Simulation summary

- PtPbBiO6 (space group P312, trigonal): HSE06 average volume per atom 13.7 A^3/atom
- Sm4N2S3 (space group C2/m, monoclinic), neutral S vacancy, S-rich chemical potentials, position 4i, (x, y, z) = (0.17, 0, 0.78): r2SCAN formation energy before relaxation 5.03 eV
- Sc2Ni2Si (space group Immm, orthorhombic): SevenNet-l3i5 (machine-learned potential) (remark: without LO-TO splitting) top zone-centre optical mode 387 1/cm
- RbLiLa2S4 (space group Cmcm): r²SCAN+rVV10 convex hull distance ΔE_hull 5 meV atom⁻¹, cohesive energy 5.07 eV per atom, theoretical density 3.83 g/cm^3
- Bi2Sn3S8 (space group C2/m): r²SCAN+rVV10 convex hull distance ΔE_hull 114 meV atom⁻¹, cohesive energy 3.47 eV per atom, theoretical density 5.02 g/cm^3, formation energy per atom including spin-orbit coupling -0.332 eV per atom
- Au2O3 (space group Fdd2, orthorhombic), Cl at the O position, Wyckoff position 8a at (0, 0, 0.06), chemical potentials set by the host's decomposition phases: r²SCAN with HSE06 band edges formation energy at the VBM for charge state +1 0.47 eV, formation energy at the VBM for charge state 0 2.14 eV, formation energy at the VBM for charge state -1 4.66 eV
- FeNi2Te4 (space group C2/m, monoclinic), +1% biaxial strain parallel to (100): PBEsol average volume per atom 19.4 A^3/atom
- Mg8In3 (space group C2/m, monoclinic): r2SCAN lightness in the CIE L*a*b* color space 94, color coordinate a* 0.00, CIELAB b* -1, CIELAB chroma C* 1